Compound  Symmetry  System  Functional  Result
UNH  #166  -  r²SCAN  H 1s orbital occupancy per atom 1.1; occupied H 1s band centre relative to E$_{F}$ -4.42 eV
CdGaPS  #160  F on the S site (F$_{\mathrm{S}}$)  HSE06  charge-state transition level (+/−) referenced to the VBM 1.64 eV; charge-state transition level (+/−) under the CBM 0.49 eV